DFT results

compound  symmetry  system  functional  remark  result
W3ZrK2O12  #166  -  DFT (r2SCAN)  -  energy separation between the two highest valence bands 0.00 eV
silicon  -  point defect F(i)  hybrid DFT (HSE06)  shallow levels aren't counted  most positive stable net charge 1 e; lower limit of the stable charge-state range -1 e
beta-gallium oxide  #12  S(O)–Li(Ga) pair  DFT (r2SCAN)  Li_Ga–S_O(+4) has rearranged away from the named sites  E(4+/2+) - E_VBM 1.39 eV
CuInSnS4  Imma  -  DFT (r2SCAN)  -  Sn a-axis RMS displacement at 298 K 0.083 Å; u_rms(Sn) along b at 298 K 0.097 Å; r.m.s. amplitude of thermal vibration of Sn along the c-axis at T = 298 K 0.087 Å; S a-axis RMS displacement at 298 K 0.086 Å; u_rms(S) along b at 298 K 0.089 Å; r.m.s. amplitude of thermal vibration of S along the c-axis at T = 298 K 0.087 Å
Na3WF8  C2/c  -  r2SCAN+U  -  saturation magnetisation μ_0M_s 0.080 T
PtMg11La  #12  -  DFT (r2SCAN)  -  Bader volume averaged over La sites 29.1 Å^3; Bader volume averaged over Mg sites 14.5 Å^3; Bader volume averaged over Pt sites 72.2 Å^3
V6O5F19  #8  -  r2SCAN+U+rVV10  -  bulk modulus 30 GPa
Ga2Ca2O5(010) surface  #46  outermost layer half a plane of O, subsurface O, from the bulk band edges  hybrid DFT (HSE06)  -  VBM depth below vacuum 7.4 eV